Simulation summary

crystal; space group; measured; method; result
Sn₂TiO₄; P4₂/mbc, no. 135; -; r²SCAN+rVV10; "density 5.47 g cm⁻³; cohesive energy Ec 5.58 eV/atom"
Ru₃Re; P6₃/mmc, no. 194; -; r2SCAN meta-GGA; "density 14.77 g cm⁻³; formation energy ΔEcp relative to the most competing phases -29 meV per atom; cohesive energy Ec 6.70 eV/atom; D(EF) 0.64 per eV per atom"
Al₂Ca₃O₆; R3̄, no. 148; Al2Ca3O6 (cubic, Pa-3): density = 3.04 g/cm³ (298 K); r2SCAN meta-GGA; "density 2.99 g cm⁻³; formation energy ΔEcp relative to the most competing phases 48 meV per atom; cohesive energy Ec 6.01 eV/atom"
OsNb₂B₂; P4/mnc, no. 128; -; DFT (PBEsol); "density 11.24 g cm⁻³; formation energy ΔEcp relative to the most competing phases 24 meV per atom; D(EF) 0.49 per eV per atom"
a-Si₀.₃₆Al₀.₃₄Sc₀.₂₃Mg₀.₀₇O₁.₃₄₄N₀.₂₀₁; -; -; a learned potential; "density 2.952 g cm⁻³; number density (ρN) 81.305 atoms/nm³; mean coordination number (CN) of cations 4.572"
Y₂BaSi₂O₇F₂; P1̄, no. 2; -; r2SCAN meta-GGA; "density 4.63 g cm⁻³; formation energy ΔEcp relative to the most competing phases -6 meV per atom; cohesive energy Ec 6.59 eV/atom"
V₂CrTe₂Se₄; Pc, no. 7; -; r²SCAN+rVV10; density 6.03 g cm⁻³
alpha-CF4; C2/c; -; rev-vdW-DF2; "density 2.18 g cm⁻³; formation energy ΔEcp relative to the most competing phases -513 meV per atom"